| Crystal | Symmetry | Functional | Magnetic moment [μB per formula unit] |
|---|---|---|---|
| CaO4Pu | R-3m, rhombohedral | MVS | 2.00 |